DFT results

Formula  Symmetry  System  Method  Remark  E − E(FM start) [meV per Mn atom]
LaPdMnGe2  I-4m2  spins 120° spiral  WC  doubtful  21.48